{"compound": "Rb2PuTa3O12 (rubidium plutonium tantalum oxide)", "space_group": "R-3m, no. 166", "method": "DFT (r2SCAN)", "hole effective mass in the ab plane [mₑ]": 2.0, "hole effective mass along c [mₑ]": 16}
{"compound": "CuNiPdO4 (copper nickel palladium oxide)", "space_group": "Imma, no. 74", "method": "r²SCAN+U", "O 2p electron count per atom (filled states)": 5.0, "barycentre of the filled part of the O 2p band referenced to the valence band edge Ev [eV]": -4.17}
{"compound": "Al2SnS4 (aluminum tin sulfide)", "space_group": "Cccm, no. 66", "system": "free holes", "method": "r²SCAN with spin–orbit coupling", "Seebeck coefficient at 300 K and a carrier concentration of 1e+18 cm⁻³ [uV/K]": 418, "Seebeck coefficient at 300 K and a carrier concentration of 1e+19 cm⁻³ [uV/K]": 229, "Seebeck coefficient at 300 K and a carrier concentration of 1e+20 cm⁻³ [uV/K]": 108, "Seebeck coefficient at 300 K and a carrier concentration of 1e+21 cm⁻³ [uV/K]": 41}
{"compound": "Cd2OSe", "space_group": "I-42d", "system": "Se vacancy, in the growth that favours it most", "method": "r²SCAN with HSE06 band edges", "remark": "further charges may be stable", "formation energy for EF in the middle of the band gap [eV]": -0.68}
{"compound": "Ba3P14 (barium phosphide)", "space_group": "P21/c, no. 14", "system": "at 300 K", "method": "DFT (r2SCAN)", "lattice thermal conductivity along the a axis within a single 100 nm grain [W m⁻¹ K⁻¹]": 0.70, "lattice thermal conductivity κL of an individual 100 nm crystallite along the b axis [W m⁻¹ K⁻¹]": 0.53, "lattice thermal conductivity κL of an individual 100 nm crystallite along the c axis [W m⁻¹ K⁻¹]": 0.58}
{"compound": "CuAgGe2N2O2", "space_group": "Pm, no. 6", "method": "hybrid DFT (HSE06)", "atomic volume [Å³/atom]": 14.2}
{"compound": "Ca4SbPO", "space_group": "I4mm", "system": "holes", "method": "HSE06 with spin–orbit coupling", "Seebeck coefficient at 600 K and a carrier concentration of 1e+18 cm⁻³ [uV/K]": 539, "Seebeck coefficient at 600 K and a carrier concentration of 1e+19 cm⁻³ [uV/K]": 345, "Seebeck coefficient at 600 K and a carrier concentration of 1e+20 cm⁻³ [uV/K]": 181, "Seebeck coefficient at 600 K and a carrier concentration of 1e+21 cm⁻³ [uV/K]": 81}
{"compound": "(100)-oriented Sc3SeS2 surface", "space_group": "Immm, no. 71", "system": "3.7 Å film", "method": "hybrid DFT (HSE06)", "remark": "doubtful: it includes the strain energy of another functional's geometry", "specific surface energy [J/m^2]": 0.91}
{"compound": "As2SO6(001) [P21212] covered by rhenium(0001) [P63/mmc]", "method": "r²SCAN+rVV10", "shortest interatomic distance across the interface [Å]": 2.11, "interface dipole potential step ΔV [eV]": -0.113}
{"compound": "BaNi2Sb2", "space_group": "I4/mmm", "method": "DFT (r2SCAN)", "optical reflectivity R at 450 nm [%]": 29, "optical reflectivity R at 550 nm [%]": 37, "optical reflectivity R at 633 nm [%]": 46, "optical reflectivity R at 650 nm [%]": 49}
{"compound": "WCuSi (tungsten copper silicide)", "space_group": "Cmcm, no. 63", "method": "DFT (r2SCAN)", "crystal density [g/cm³]": 12.15, "energy relative to competing phases [meV per atom]": 111, "E_coh per atom [eV atom⁻¹]": 5.56, "D(EF) [per eV per atom]": 0.34}
{"compound": "BaMgCO3F2", "space_group": "P63/m", "method": "DFT (r2SCAN)", "lowest zone-center optical phonon frequency (negative if imaginary) [1/cm]": 73.36, "mean electronic dielectric constant ε∞": 2.594, "direction-averaged n(0)": 1.611, "birefringence (ne − no)": -0.093}
{"compound": "InGa2AlAs4 (indium gallium aluminum arsenide)", "space_group": "Pmm2, no. 25", "system": "+2.4% biaxial strain in the (100) plane, other dimensions held", "method": "SevenNet-0 (machine-learned potential)", "lowest zone-center optical phonon frequency (negative if imaginary) [1/cm]": 52.40}
{"compound": "(001)-oriented M'-dysprosium orthotantalate surface", "system": "O-terminated, with O and DyTa beneath", "method": "DFT (r2SCAN)", "specific surface energy [J/m^2]": 1.29}
{"compound": "SrCa4Ag2", "space_group": "P21/m", "method": "DFT (r2SCAN)", "⟨q_Bader⟩(Sr) [e]": 1.17, "⟨q_Bader⟩(Ca) [e]": 1.03, "⟨q_Bader⟩(Ag) [e]": -2.64}
{"compound": "Ag-Zn-Ga compound Ag12Zn3Ga", "space_group": "P4/mmm, no. 123", "system": "neutral Ag monovacancy (site 4 of 5), 32-atom cell, from the pure elements", "method": "DFT (LDA)", "remark": "doubtful: it includes the strain energy of another functional's geometry", "energy of formation [eV]": 1.03}
{"compound": "ZnIn2Se2S2", "space_group": "C2, no. 5", "method": "r²SCAN and r²SCAN+rVV10", "highest infrared-active longitudinal optical mode frequency [1/cm]": 333}
{"compound": "Cu2Al2TeS3", "space_group": "C2, no. 5", "method": "the study of doping limits (r²SCAN+rVV10, against HSE06's band edges)", "n-type pinning energy below the CBM [eV]": 1.06, "Fermi-level limit for hole doping, measured upward from the top of the valence band [eV]": 0.23}
{"compound": "Ca-Au-In compound Ca5AuIn4", "space_group": "P4/mmm, no. 123", "method": "DFT (r2SCAN)", "wavelength at the reflectance minimum [nm]": 510, "reflectance R(λ_dip) [%]": 51}
{"compound": "Mo-Ni-Pd compound MoNi2Pd5", "space_group": "Pbam, no. 55", "method": "DFT (r2SCAN)", "ρλ product along the least favorable axis [×10⁻¹⁶ Ω m²]": 23.3}
{"compound": "Lu3ScO6 (lutetium scandium oxide)", "space_group": "R-3, no. 148", "method": "hybrid DFT (HSE06)", "ε∞": 3.68, "refractive index": 1.92, "optical anisotropy Δn": 0.019, "sub-bandgap reflectance": 0.099, "electronic polarizability αe [Å³ per formula unit]": 15.1}
{"compound": "SrAu4Si2", "space_group": "Cmmm", "method": "DFT (r2SCAN)", "color coordinate L*": 76, "CIELAB a*": 1, "b* coordinate in CIELAB colour space": -4, "chroma C*": 4}
{"compound": "gallium antimonate", "space_group": "Cmmm, no. 65", "system": "at 300 K", "method": "DFT (r2SCAN)", "frequency below which phonons contribute 50% of κL in 100 nm grains [1/cm]": 146, "frequency below which phonons contribute 90% of κL in 100 nm grains [1/cm]": 314}
{"compound": "KTlTeO3", "space_group": "P-3, no. 147", "method": "DFT (r2SCAN)", "atomic volume [Å³/atom]": 20.8}
{"compound": "Zr2Pd2Cu2GaAl", "space_group": "P-4m2, no. 115", "system": "neutral Pd antisite on the Ga site, 32-atom cell", "method": "BEEF-vdW", "electronic DOS in a window of about ±0.4 eV centered on the Fermi energy [states/eV per atom]": 0.505}
{"compound": "Hg3SnO2F6", "space_group": "P-3m1", "method": "r²SCAN+rVV10", "hole effective mass in the ab plane [mₑ]": 3.4, "hole effective mass along c [mₑ]": 6.4}
{"compound": "LiTaRuPb", "space_group": "F-43m", "method": "DFT (PBEsol)", "computed Eg^dir [eV]": 1.436}
{"compound": "Zr6Hg6C5 (zirconium mercury carbide)", "space_group": "P-6m2, no. 187", "method": "DFT (r2SCAN)", "net spin moment [μB/atom]": 0.00}
{"compound": "amorphous 59.9ZrO2-24.6HfO2-7La2O3-8.6SiO2 (mol%)", "method": "r²SCAN+rVV10", "remark": "a learned potential made the glass; this method failed its lab check; its conductivities tend to be low", "Allen-Feldman thermal conductivity at 600 K [W m⁻¹ K⁻¹]": 0.989}
{"compound": "InSnCrCl6 (indium tin chromium chloride)", "space_group": "P3, no. 143", "method": "N12", "remark": "doubtful", "harmonic average of the effective mass of holes over crystal directions [mₑ]": 2.555}
{"compound": "Ca4Au4Si3Ge", "space_group": "R3, no. 146", "method": "HSE12s", "atomic volume [Å³/atom]": 23.0}
{"compound": "La3ScO (lanthanum scandium oxide)", "space_group": "Pm-3m, no. 221", "method": "r²SCAN+rVV10", "Im ε_inter at ħω = 3 eV": 6.1, "Im ε_inter at ħω = 5 eV": 3.6}